Simulation summary

With DFT-r2SCAN, we obtain for Sc3ZrCo (C2/m) a magnetisation μ_0M of 0.014 T and a DOS spin polarization at E_F of 5 %.